Simulation summary

- AgBAs2S5 (space group P2): r2SCAN unit cell volume 224.7 Å³, number of formula units Z 1, volume per atom 24.97 Å³